First-principles data

Calculations on NaBiHf2O6 [Imm2, No. 44] (+1% strain applied along the [001] axis) with HSE06 yield a calculated band-gap energy of 4.34 eV.

Calculations on C6H4S4 [P21/c, No. 14] with HSE06 yield a calculated band-gap energy of 2.16 eV.

With HISS, we obtain for a nanosheet of CdI2-type silicon(IV) sulfide [P-3m1, No. 164] (N = 3 layers) a calculated band-gap energy of 2.69 eV.

Calculations on AsS2 [P21, No. 4] with r2SCAN+rVV10 yield a calculated band-gap energy of 1.43 eV.

Calculations on a nanosheet of orange mercury diiodide [I41/amd, No. 141] (N = 2 layers) with TASK yield a calculated band-gap energy of 2.44 eV. Experiment gives bulk HgI2 (phase not stated) a band gap of 2.13 eV (single crystal, red crystal).

Calculations on Pr3TaO4Br6 [P63/m, No. 176] with HSE06 (remark: 4f levels left out) yield a calculated band-gap energy of 4.13 eV.

Calculations on Ce5Tl3 [I4/mcm, No. 140] with r2SCAN yield a calculated band-gap energy of 0.00 eV.

Calculations on NaLa(SeO4)2 [P-1, No. 2] with HSE06 yield a calculated band-gap energy of 5.86 eV.

Calculations on Hf6Pd7Al16 [Fm-3m, No. 225] with r2SCAN yield a calculated band-gap energy of 0.00 eV.

With r2SCAN+D4, we obtain for CaZnSi [Cmcm] a calculated band-gap energy of 0.00 eV.

Calculations on the (110) surface of TiTa2 [I4/mmm] (9.3 Å film) with HSE06 yield a calculated band-gap energy of 0.00 eV.

With HSE12, we obtain for La2YIn3S6 [C2/m, No. 12] ((010) biaxial strain, ε = +1.5%) a calculated band-gap energy of 2.24 eV.

Calculations on Cs6Rb2HfSnO8 [P21, No. 4] with HSE06 yield a calculated band-gap energy of 4.01 eV.

With mTASK, we obtain for RbCeS2 [R-3m, No. 166] (shear strain of +6.75% between the [11-20] and [0001] directions) a calculated band-gap energy of 0.91 eV.

With HSE06, we obtain for C16H12BrN [C2, No. 5] a calculated band-gap energy of 4.73 eV.

With sX-LDA, we obtain for Fr2NaLiSe2 [P-4m2, No. 115] a calculated band-gap energy of 2.18 eV.

With r2SCAN+rVV10, we obtain for Rb3Ac2NpSe6 [C2/m, No. 12] a calculated band-gap energy of 1.35 eV.

Calculations on MnIr3 [I4/mmm, No. 139] with r2SCAN yield a calculated band-gap energy of 0.00 eV.

With r2SCAN+rVV10, we obtain for K3Sr16Sm5As2S22 [Immm] (remark: 4f levels left out) a calculated band-gap energy of 1.43 eV.

Calculations on Zr2SSe2Te [Cm, No. 8] (-0.5% strain applied along the [010] axis) with HSE06+D3(BJ) yield a calculated band-gap energy of 0.00 eV.

Calculations on K2NiPt3O6 [R-3m, No. 166] with HSE06 yield a calculated band-gap energy of 0.00 eV.

Calculations on SiAsS3 [C2/m, No. 12] with HSE06 yield a calculated band-gap energy of 2.41 eV.

Calculations on Al3B2As5 [Imm2, No. 44] with PBE0 yield a calculated band-gap energy of 2.08 eV.

With r2SCAN, we obtain for CrPd3As2 [Ibam, No. 72] a calculated band-gap energy of 0.00 eV.